1. Al7P3As3Sb in Imm2, #44: GFN1-xTB (tight binding) unit cell volume 613.6 Å³, number of formula units Z 2
2. Ru2SiB2 in I4/mmm, #139: r²SCAN unit-cell volume (Z = 2) 103.3 Å³
3. ZnCd3Mg2Se6 in P2/m, #10: GGA-PBEsol unit cell volume 257.3 Å³, number of formula units Z 1, volume per atom 21.44 Å³
4. TlAl5Zr12N6 in P-62m, #189: PET-OMat-S (machine-learned potential) volume of the conventional unit cell (Z = 1) 403.4 Å³
5. TaGa3 in Fmmm: MACE-MPA-0 (machine-learned potential) cell volume 250.9 Å³, number of formula units Z 4, volume per atom 15.68 Å³
6. FrYbTe2 in R-3m: r2SCAN+rVV10 cell volume V (hexagonal axes) 474.5 Å³, number of formula units Z 3
7. ZrRuFeSn in F-43m: GGA-PBEsol unit cell volume (16 atoms) 249.2 Å³
8. WTaN2 in P-6m2, #187: GGA-PBEsol unit-cell volume (4 atoms) 41.46 Å³
9. MoWSe6 in P4/mmm, #123: GGA-PBEsol volume of the conventional unit cell (8 atoms) 233.8 Å³
10. CGe2Pb2Si3 in C2, #5: PET-MAD-S 1.6 (machine-learned potential) unit cell volume (16 atoms) 351.1 Å³
11. OsHo6O12 in R-3, #148: r2SCAN+rVV10 volume of the conventional unit cell (hexagonal axes, 57 atoms) 748.4 Å³
12. Pd5Co3 in P4/mmm, #123: GGA-PBEsol volume of the unit cell (8 atoms) 105.2 Å³
13. indium(III) hydroxide (In(OH)3) in R-3, #148: optB86b-vdW conventional cell volume (hexagonal axes, Z = 12) 763.6 Å³, volume per atom 9.090 Å³
14. Ti2In2O7 in C2/m, #12: GGA-PBEsol unit-cell volume 300.5 Å³, number of atoms in the cell 22, volume per atom 13.66 Å³
15. Cd2ZnS2Se in Imm2, #44: GGA-PBEsol unit cell volume (12 atoms) 286.1 Å³
16. HfIn2 in Cmmm: GGA-PBEsol unit cell volume (Z = 4) 255.0 Å³